{"compound": "Ga12 Ge1 Y4", "space_group": "#229", "method": "DFT-r2SCAN", "real part of the dielectric constant at a wavelength of 633 nm": -18, "imaginary part of the relative permittivity at 633 nm": 31}
{"compound": "Al7 Pt4 Y3", "space_group": "#12", "method": "DFT-r2SCAN", "real part of the dielectric constant at a wavelength of 633 nm": -6.7, "imaginary part of the relative permittivity at 633 nm": 19}
{"compound": "Rh2FeAl", "space_group": "P4/mmm", "method": "DFT-r2SCAN", "real part of the dielectric constant at a wavelength of 633 nm": 6.5, "imaginary part of the relative permittivity at 633 nm": 20}
{"compound": "Gd1 Mg1", "space_group": "#123", "method": "DFT-r2SCAN", "imaginary part of the relative permittivity at 633 nm": 14}
{"compound": "Ge1 Mo1 Pt2 Si2", "space_group": "#26", "method": "DFT-r2SCAN", "real part of the dielectric constant at a wavelength of 633 nm": 11, "imaginary part of the relative permittivity at 633 nm": 18}
{"compound": "In1 Mg3 Zn2", "space_group": "#65", "method": "DFT-r2SCAN", "real part of the dielectric constant at a wavelength of 633 nm": -18, "imaginary part of the relative permittivity at 633 nm": 12}
{"compound": "Ga2 P1 Rh5", "space_group": "#55", "method": "DFT-r2SCAN", "real part of the dielectric constant at a wavelength of 633 nm": 2.1, "imaginary part of the relative permittivity at 633 nm": 26}
{"compound": "Ni2 Ru1 Se4", "space_group": "#2", "method": "DFT-r2SCAN", "real part of the dielectric constant at a wavelength of 633 nm": 0.73, "imaginary part of the relative permittivity at 633 nm": 20}